Computed values

AgAu2Sn4 in R-3m, Ga(Sn) (4-fold site), 6.25% Ga doping by GGA-PBEsol => electronic density of states near the Fermi level (within about 0.4 eV) 0.380 states/eV per atom
MgSSe2Zn2 in I-4m2, (100) biaxial strain, ε = +1% by N12-SX => calculated Eg 3.08 eV
Ag2BiS6V3 in P-62m by r²SCAN => modulus of rigidity (G) 36.5 GPa, modulus of elasticity in tension 92.5 GPa, transverse contraction ratio 0.27, crystallographic density Dx 5.84 g/cm3, inverse volume compressibility 66.1 GPa, universal anisotropic index 1.1
AlCa2NbO6 in C2/m by r²SCAN => energy spacing of the two uppermost valence bands 0.21 eV
C3H5N3O2 in Pna21 by r2SCAN+rVV10 => E_form -0.42 eV atom⁻¹
GaN/a-Al0.7B0.3O1.5 interface by dielectric-dependent PBE0 (remark: a learned potential made the glass) => calculated insulator band gap 8.16 eV
Al2In3P4Sb in R3m by r²SCAN => electronic density of states near the Fermi level (within about 0.2 eV) 0.036 states/eV per atom
GeF4 in I-43m, at 1 GPa by HSE06+D3 => frequency of the lowest Γ-point optical mode (negative values denote imaginary frequencies) 145.6 cm^-1
KNa2CoO4 in I-42m by r2SCAN+U shifted to the HSE06 gap => calculated absorption threshold measured from the band-gap energy 0.03 eV, lowest photon energy with direct absorption coefficient α_dir ≥ 10 μm⁻¹ 2.44 eV, direct-transition absorption coefficient α(589 nm) 0.00 per μm, limiting efficiency of a 0.5-micrometre-thick solar cell based on the direct absorption spectrum 14.0 %
B7Co4Nb3 in Cmcm by PBEsol+DMFT at 600 K with a fixed double counting => magnetic-ion contribution to the states at the poorer edge of the DMFT gap (0 if there is no gap or a wide band sets it) 0.00 %
S8Sn2TiV in P2/m by LDA (remark: doubtful: it includes the strain energy of another functional's geometry) => E_form -0.79 eV atom⁻¹
Ti6FeCo in I4/mmm by r²SCAN => magnetic moment at the Fe site 1.38 Bohr magnetons, magnetic moment at the Co site 1.33 Bohr magnetons
Cu3NbS2Se2 in Cmm2, N(S), in the growth environment that most promotes this defect by r2SCAN with HSE06 band edges (remark: further charges may be stable) => defect formation energy at the valence band maximum (q = +1) 2.95 eV, defect formation energy at the valence band maximum (q = -1) 3.62 eV
IrPtTi2 in P4/mmm by r²SCAN => ħω_p (intraband, unscreened) 4.66 eV, lowest bare plasma energy over all polarisations 3.75 eV, ħω of the lowest plasmon 12.41 eV, αs (opaque sample) 41 %, T_vis of a 10 nm film 19 %, hyperbolic window width 0.00 eV
Be2SSe2Zn in Imm2, temperature: 300 by Boltzmann equation in r2SCAN => average lattice thermal conductivity at 300 K from the Boltzmann transport equation with r2SCAN 25.76 W/m·K, minimum over directions of the r2SCAN lattice thermal conductivity (LTC) at 300 K 22.9 W/m·K, κL,max/κL,min at 300 K (r2SCAN, BTE) 1.35, average phonon linewidth-to-frequency ratio at 300 K from the Boltzmann transport equation with r2SCAN 0.55 %, wave-like tunneling fraction of the lattice thermal conductivity at 300 K from the Boltzmann transport equation with r2SCAN 0.36 %
Ru6TaTi in P4/mmm by r²SCAN => room-temperature resistivity 23.8 μΩ·cm